Computed values

At the DFT (r2SCAN) level, SrCo2Ga2B (P4/mmm) shows a principal component of the electric field gradient at the strontium site of -4.84 ×10²¹ V/m², a Sr-site field-gradient asymmetry parameter of 0.00, a magnitude of the Sr quadrupole coupling constant of 35.7 MHz, a max. NQR freq. (Sr) of 5.96 MHz, a principal component of the electric field gradient at the cobalt site of 3.66 ×10²¹ V/m² and a Co-site field-gradient asymmetry parameter of 0.58.
According to hybrid DFT (HSE06), HgAsP (R3m, rhombohedral) (remark: doubtful: it includes the strain energy of another functional's geometry) has a formation energy from the elements of 0.05 eV atom⁻¹.
At the DFT (r2SCAN) level, SrBi2Ti2Nb2O12 (P-4m2, tetragonal) shows a net magnetization of 0.00 μ_B/atom.
According to HSE12, NbOsBi (F-43m, cubic) (constrained to the NbOsSb lattice) (remark: without LO-TO splitting) has an ω_max(Γ) of 212 1/cm.
At the hybrid DFT (HSE06) level, LaCrOS2 (Pnma, orthorhombic) shows an ε_∞ of 7.06, an index of refraction of 2.66, a birefringence δ of 0.324, a normal-incidence reflectivity from ε_∞ of 0.205 and an electronic polarizability α_e of 14.1 Å³ per formula unit.
At the BLYP level, ScTiAu4Al2 (P4/mmm) shows a density of states within about 0.2 eV of the Fermi energy of 0.386 states/eV per atom.
According to optPBE-vdW, Rh2MnSe6 (C2/m, monoclinic) (remark: doubtful: it includes the strain energy of another functional's geometry) has a formation energy from the elements of -0.37 eV atom⁻¹.
According to DFT (r2SCAN), BaRhPtGe2 (I-4m2, tetragonal) has a d_NN(Pt–Ge) of 2.47 Å, a d_NN(Rh–Ge) of 2.47 Å and a d_NN(Ba–Ge) of 3.46 Å.
At the AM05 level, RuTaO4 (I4_1md, tetragonal) (remark: doubtful: the smearing may have much effect on the result) shows a maximum spin magnetic moment on a single atom of 0.124 Bohr magnetons.
According to DFT (r2SCAN), Mn3Fe8Si5 (Pm-3m, cubic) has a stiffness coefficient c11 of 382 GPa, a stiffness coefficient c12 of 163 GPa and a stiffness coefficient c44 of 185 GPa.
At the DFT (r2SCAN) level, Rh12ZnB6 (Im-3, cubic) shows a shear modulus of elasticity of 72.2 GPa, an elastic modulus of 196 GPa, a Poisson ratio (ν) of 0.36, a D_calc of 10.4 g/cm³, a bulk modulus −V(∂P/∂V) of 233 GPa and an elastic anisotropy index Aᵁ of 0.01.
According to DFT (r2SCAN), Y2IrSe (R-3m, rhombohedral) has an ε_1 at 633 nm of 4.4 and an imaginary part of the dielectric constant at a wavelength of 633 nm of 15.